1. cubic TiIrRhCd (F-43m): PBEsol+DMFT electronic heat capacity coefficient 1.452 mJ/(mol K²)
2. rhombohedral YHI (R-3m): r2SCAN+rVV10 E_hull 0.0 meV atom⁻¹, cohesion energy 3.91 eV atom⁻¹, electronic DOS g(EF) 0.11 per eV per atom, bare Sommerfeld coefficient 0.81 mJ/(mol K²), ρ_calc 5.18 g cm⁻³, formation energy per atom including spin-orbit coupling -1.191 eV atom⁻¹
3. tetragonal YZr2Rh3 (P4/mmm): DFT (r2SCAN) E_hull 29 meV atom⁻¹, cohesion energy 6.15 eV atom⁻¹, electronic DOS g(EF) 0.77 per eV per atom, bare Sommerfeld coefficient 10.92 mJ/(mol K²), ρ_calc 8.64 g cm⁻³
4. hexagonal Zr6BP2 (P-62m): DFT (r2SCAN) E_hull 41 meV atom⁻¹, cohesion energy 6.20 eV atom⁻¹, electronic DOS g(EF) 0.22 per eV per atom, bare Sommerfeld coefficient 4.59 mJ/(mol K²), ρ_calc 6.36 g cm⁻³